DFT results

At the r2SCAN meta-GGA level, Y3Ir8Cu (space group R3m) shows a mean ε2 over 800–2500 nm (interband only, no Drude term) of 63.